Simulation summary

r2SCAN+rVV10 with independent particles and r2SCAN+rVV10's gap run on InGaAl2Sb4 [R3m] finished: high-frequency dielectric constant ε∞ in the independent-particle approximation = 12.73, polarization-dependent absorption edge shift = 0.15 eV
r2SCAN+rVV10 with independent particles and HSE06's gap run on Li2ThCl6 [P-31m], gap: HSE06, wavelength: 589, thickness: 500 finished: high-frequency dielectric constant ε∞ in the independent-particle approximation = 3.14